GGA-PBEsol predicts that Pt₃Ru₄ (space group I4/mmm, no. 139) has a volume of the conventional unit cell (14 atoms) of 196.7 Å³ and a volume per atom of 14.05 Å³.
r²SCAN predicts that Co₉Fe₇ (space group Pm3̄m, no. 221) has a unit cell volume of 181.6 Å³ and a number of formula units Z of 1.
PW91 predicts that Zn₂SSe (space group P3m1, no. 156) has a cell volume V of 86.85 Å³ and a number of formula units Z of 1.
r²SCAN predicts that AlFeMn₂Nb₂ (space group Cmcm, no. 63) has a volume of the conventional unit cell of 336.7 Å³ and a number of atoms in the cell of 24.
r²SCAN predicts that SiF4 (space group I-43m) has a unit cell volume (Z = 2) of 154.7 Å³.
GGA-PBEsol gives Nb₂CuO₆ (space group C2/m, no. 12) (remark: not the ground state) a cell volume (18 atoms) of 214.8 Å³ and a volume per atom of 11.93 Å³.
r²SCAN gives Y₂CaAs₂ (space group P4/mbm, no. 127) a unit cell volume (10 atoms) of 245.0 Å³ and a volume per atom of 24.50 Å³.
r²SCAN gives Mo₆VTa (space group P4/mmm, no. 123) a volume of the conventional unit cell of 124.6 Å³, a number of formula units Z of 1 and a volume per atom of 15.58 Å³.
GGA-PBEsol gives HgNa₂O₂ (space group I4/mmm, no. 139) a volume of the unit cell (Z = 2) of 154.3 Å³ and a volume per atom of 15.43 Å³.
TPSS gives BaSrCa2O4 (space group Cmmm) a volume of the unit cell of 271.0 Å³ and a number of formula units Z of 2.
r²SCANh gives Mg8Hg4Zn4TeS15 (space group Cm) a volume of the unit cell of 1474 Å³, a number of formula units Z of 2 and a volume per atom of 23.03 Å³.
GGA-PBEsol gives GaInMgO₄ (space group R3m, no. 160) a conventional cell volume (hexagonal axes) of 245.0 Å³ and a number of atoms in the cell of 21.
r²SCAN gives double perovskite IrMgNd₂O₆ a unit-cell volume of 242.8 Å³, a number of atoms in the cell of 20 and a volume per atom of 12.14 Å³.
LDA gives In2GaAs3 (space group I-4m2) a cell volume V of 307.5 Å³ and a number of atoms in the cell of 12.
r²SCAN+rVV10 predicts that Ti2GaN (space group P63/mmc) has a unit cell volume of 102.4 Å³, a number of atoms in the cell of 8 and a volume per atom of 12.80 Å³.
HSE predicts that BiNa₂Rb (space group Fm3̄m, no. 225) has a unit cell volume (16 atoms) of 516.6 Å³.
GFN1-xTB (tight binding) predicts that SnGe (space group Pmma, no. 51) has a unit cell volume of 113.2 Å³ and a number of atoms in the cell of 4.
r²SCAN+rVV10 gives Be₂V₂CN₂ (space group R3̄m, no. 166) a cell volume (hexagonal axes) of 164.6 Å³, a number of atoms in the cell of 21 and a volume per atom of 7.840 Å³.
r²SCAN gives BaPb2F6 (space group P-31m) a conventional cell volume of 190.2 Å³ and a number of formula units Z of 1.
r²SCAN+rVV10 predicts that AlNaP₂Se₆ (space group C2, no. 5) has a unit cell volume (Z = 2) of 485.8 Å³.
r²SCAN predicts that CdK₂SiTe₄ (space group Fmm2, no. 42) has a unit cell volume (Z = 12) of 3214 Å³.
GGA-PBEsol predicts that Mo₃Ta (space group Immm, no. 71) has a conventional cell volume of 126.3 Å³, a number of atoms in the cell of 8 and a volume per atom of 15.79 Å³.
r²SCAN predicts that Mg4Ir2Au (space group I4/mmm) has a cell volume (Z = 2) of 244.3 Å³.
GGA-PBE predicts that Zr₄CN₃ (space group Pm3̄m, no. 221) has a conventional cell volume (8 atoms) of 98.74 Å³.
GGA-PBEsol gives α-AlCaF₅ a volume of the unit cell of 367.1 Å³ and a number of formula units Z of 4.
PET-OMAD-S (machine-learned potential) predicts that alpha-Si₃N₄ (space group P31c, no. 159) has a unit cell volume (28 atoms) of 295.1 Å³.
PET-OMat-S (machine-learned potential) predicts that La2Cu2GeAl (space group P-6m2) has a unit cell volume of 137.2 Å³ and a number of atoms in the cell of 6.
r²SCAN gives HfZr2TiS8 (space group C222) a unit cell volume of 551.9 Å³ and a number of atoms in the cell of 24.
PBE+D4 predicts that Zn₂MgS₃ (space group I4̄m2, no. 119) has a unit cell volume (Z = 2) of 247.2 Å³.
GGA-PBEsol predicts that Sc₃Y₄ (space group I4/mmm, no. 139) has a unit-cell volume (Z = 2) of 387.1 Å³ and a volume per atom of 27.65 Å³.
PET-OMAD-S (machine-learned potential) gives TiSi (space group Cmmm) a conventional cell volume of 56.40 Å³, a number of atoms in the cell of 4 and a volume per atom of 14.10 Å³.
r²SCAN gives Cd2SiGePAs3 (space group P1) a cell volume of 190.9 Å³ and a number of formula units Z of 1.